Compound; Symmetry; Method; Result
LiAgPuBr₆; #163; r2SCAN+rVV10; volume 28 Å^3/atom
LaYRh₂; #38; r²SCAN; "elastic constant C44 23.8 GPa; elastic constant C55 44.2 GPa; elastic constant C66 26.9 GPa"
Fr2NaRh3F12; R-3m; r2SCAN with spin–orbit coupling; band gap E_g including spin-orbit coupling (r2SCAN) 1.39 eV
Ti₂Mo; #63; MACE-MPA-0 (machine-learned potential); wavenumber of the lowest-lying optical phonon at the Brillouin zone centre (negative if imaginary) 103.6 1/cm